Simulation summary

Co2Ta (Fd-3m) / PBEsol+DMFT / electronic specific heat coefficient Cel/T: 17.520 mJ/(mol K²)
Sn3V2Se10 (P-3m1), P = 4 GPa / PBEsol+DMFT / electronic specific heat coefficient Cel/T: 74.01 mJ/(mol K²)
β-MoSi2 (P6222) / DFT-r2SCAN / frequency of the lowest Γ-point optical mode (negative values denote imaginary frequencies): 199.3 1/cm / mean linear thermal expansivity at 300 K: 6.901 10⁻⁶/K / linear thermal expansion coefficient perpendicular to the c axis at 300 K: 7.663 10⁻⁶/K / linear thermal expansion coefficient parallel to the c axis at 300 K: 5.378 10⁻⁶/K / thermodynamic Grüneisen parameter γth at 300 K: 1.750 / isobaric heat capacity at 300 K: 63.81 J/(mol K) [experiment: MoSi2 (I4/mmm): linear thermal expansion coefficient 9.4 10⁻⁶/K (along c); MoSi2 (tetragonal, I4/mmm): linear thermal expansion coefficient 8.5 10⁻⁶/K (298 to 1273 K), linear thermal expansion coefficient 8.25 10⁻⁶/K (in the basal plane, 293 to 1343 K), heat capacity 64.9 J/(mol K) (298.15 K)]
PdTaGe (Pnma) / DFT-r2SCAN / E_hull: 66 meV atom⁻¹ / cohesive energy (E_coh): 5.71 eV per atom / Fermi-level density of states: 0.50 per eV per atom / bare Sommerfeld coefficient: 3.51 mJ/(mol K²) / ρ: 12.65 g cm⁻³ / heat of formation with spin-orbit effects included: -0.397 eV per atom
V2CrRh5 (Pbam) / DFT-r2SCAN / E_hull: 23 meV atom⁻¹ / cohesive energy (E_coh): 5.35 eV per atom / Fermi-level density of states: 0.53 per eV per atom / bare Sommerfeld coefficient: 10.00 mJ/(mol K²) / ρ: 10.29 g cm⁻³
InAgCd2S4 (Cm) / DFT-PBEsol / frequency of the lowest Γ-point optical mode (negative values denote imaginary frequencies): 30.39 1/cm / mean linear thermal expansivity at 300 K: 2.870 10⁻⁶/K / thermodynamic Grüneisen parameter γth at 300 K: 0.324 / isobaric heat capacity at 300 K: 185.36 J/(mol K) / 298.15 K entropy: 299.60 J/(mol K)
Ag5As (Cm) / DFT-r2SCAN / E_hull: 73 meV atom⁻¹ / cohesive energy (E_coh): 2.80 eV per atom / Fermi-level density of states: 0.25 per eV per atom / bare Sommerfeld coefficient: 3.60 mJ/(mol K²) / ρ: 9.65 g cm⁻³
Sm2TmIn3Te6 (C2/m) / r²SCAN+rVV10 (remark: 4f levels left out) / E_hull: 30 meV atom⁻¹ / Fermi-level density of states: 0.019 per eV per atom / bare Sommerfeld coefficient: 0.6 mJ/(mol K²) / ρ: 6.51 g cm⁻³ / heat of formation with spin-orbit effects included: -1.122 eV per atom
Al4GaCo5 (P4/mmm) / DFT-r2SCAN / E_hull: 0.0 meV atom⁻¹ / cohesive energy (E_coh): 4.55 eV per atom / Fermi-level density of states: 0.20 per eV per atom / bare Sommerfeld coefficient: 4.7 mJ/(mol K²) / ρ: 6.85 g cm⁻³
Ba3InB3O9 (R-3) / DFT-r2SCAN / isochoric heat capacity CV at T = 50 K: 61 J/(mol K) / isochoric heat capacity CV at T = 100 K: 142 J/(mol K) / isochoric heat capacity CV at T = 200 K: 229 J/(mol K) / isochoric heat capacity CV at T = 298 K: 277 J/(mol K) / isochoric heat capacity CV at T = 600 K: 347 J/(mol K) / isochoric heat capacity CV at T = 1000 K: 378 J/(mol K)
MoHf3C2N2 (C2) / PBEsol+DMFT / electronic specific heat coefficient Cel/T: 6.648 mJ/(mol K²)
ZnAgF6 (P-31c) / DFT-r2SCAN / vibrational entropy at 50 K: 15.2 J/(mol K) / vibrational entropy at 100 K: 56.0 J/(mol K) / vibrational entropy at 200 K: 138.4 J/(mol K) / vibrational entropy at 298 K: 202.4 J/(mol K) / vibrational entropy at 600 K: 330.4 J/(mol K) / vibrational entropy at 1000 K: 429.6 J/(mol K)